With r2SCAN+D3, we obtain for C4H10O3Se3 in P1 a net moment of 0.00 μB/formula unit. Calculations on Cd2(BF4)As in P212121 with r2SCAN+rVV10 yield a net moment of 0.00 μB/formula unit. Calculations on orthorhombic CrMnS4 in Cmmm, No. 65 with PBE (remark: not the ground state) yield a net moment of 4.97 μB/formula unit. With r2SCAN, we obtain for hexagonal Rh2GaBi in P63/mmc, No. 194 a net moment of 0.00 μB/formula unit.